compound, space group, theory, remark, result
MgNiPt4Zn4, P-1, r2SCAN, -, total magnetic moment per formula unit 0.00 μB
Li2ReI6, P-31m, rVV10, not the ground state, magnetic moment 3.00 μB per formula unit
La5V2O12, C2, r2SCAN+U, the magnetic order is undecided, magnetic moment 1.00 μB/formula unit
CrIrWO6, P42nm, r2SCAN+U, -, total spin moment 0.00 μB/formula unit
Tl2SrUBr8, P-1, r2SCAN+U, -, magnetic moment per formula unit 2.00 μB
Li7Ti12CuB32Cl, R3m, r2SCAN, -, net magnetic moment 0.00 μB/formula unit
CaFeF5, P21/c, r2SCAN+U, -, total magnetic moment per formula unit 0.00 μB
CaFe2AlC3, P63/mmc, PBE, -, magnetic moment per formula unit 0.00 μB